First-principles data

DFT-LDA run on CaAuCuSi2 (I-4m2) finished: unit cell volume (Z = 2) = 167.2 Å³
r²SCAN run on Al3B8 (Immm) finished: unit cell volume = 196.2 Å³, number of atoms in the cell = 22, volume per atom = 8.920 Å³
AM05 run on Mg3AsBi (Cmme) (remark: doubtful: it relaxed to a cell whose proportions differ from the given one's by over 8%) finished: unit cell volume = 530.2 Å³, number of formula units Z = 4, volume per atom = 26.51 Å³
PET-OMat-S (machine-learned potential) run on ZrCdO2Se (P4/mmm) finished: unit cell volume (Z = 1) = 94.21 Å³, volume per atom = 18.84 Å³
AM05 run on Al3GaNb2 (R-3m) finished: unit-cell volume (hexagonal axes) = 277.1 Å³, number of formula units Z = 3
optPBE-vdW run on ordered RhI2.5Br0.5 (Cm) finished: cell volume V (16 atoms) = 533.7 Å³
r²SCAN+SOC run on In3Sc2YS6 (C2/m) finished: cell volume V (24 atoms) = 568.1 Å³
r²SCAN run on Ti2PtCuCo2Si6 (Pm) (remark: doubtful: the cell's symmetry or starting geometry may have kept it from a lower structure) finished: unit cell volume (12 atoms) = 178.5 Å³, volume per atom = 14.87 Å³
r²SCAN+rVV10 run on BiAgNi6 (P4/mmm) finished: unit-cell volume (Z = 1) = 101.7 Å³
r²SCAN+rVV10 run on SnO2 (P42/mmc) finished: unit-cell volume = 339.0 Å³, number of formula units Z = 4
r²SCAN run on MgAg2GeS4 (P-42m) finished: unit-cell volume (Z = 1) = 179.0 Å³
r²SCAN run on Li5Cu2Ge2 (P-3m1) finished: conventional cell volume (Z = 1) = 123.9 Å³
r²SCAN run on MgIn2SnN4 (Pmn21) finished: cell volume (16 atoms) = 236.0 Å³
rSCAN run on A15 Nb3Pt (Pm-3n) finished: unit cell volume = 137.8 Å³, number of atoms in the cell = 8
r²SCAN+U run on VCsTeO6 (P3) finished: unit cell volume = 154.0 Å³, number of formula units Z = 1
r²SCANh run on Cs2SbBr5 (I4mm) finished: unit cell volume = 661.9 Å³, number of atoms in the cell = 16
DFT-LDA run on Al5RhTi2 (C2/m) finished: cell volume V (Z = 2) = 238.3 Å³, volume per atom = 14.89 Å³
GGA-PBE run on SnZrH3 (Cmcm) finished: volume of the conventional unit cell = 239.7 Å³, number of formula units Z = 4, volume per atom = 11.98 Å³
r²SCAN+rVV10 run on ordered SnSe0.5S0.5 (P2_1/m) finished: unit cell volume = 207.2 Å³, number of atoms in the cell = 8, volume per atom = 25.90 Å³
PET-OMat-S (machine-learned potential) run on Cs2SnI4Cl2 (I4/mmm) finished: conventional cell volume (18 atoms) = 808.6 Å³
r²SCAN run on InPt2Np2 (P4/mbm) finished: cell volume = 227.7 Å³, number of formula units Z = 2, volume per atom = 22.77 Å³
r²SCAN run on Cd7Ni2Ba8 (I4/mmm) finished: unit cell volume = 1195 Å³, number of atoms in the cell = 34
r²SCAN run on OsMnCaGe2 (I-4m2) finished: cell volume V = 178.7 Å³, number of atoms in the cell = 10, volume per atom = 17.87 Å³
r²SCAN+D3(BJ) run on Kr (Fm-3m) finished: volume of the unit cell (4 atoms) = 185.3 Å³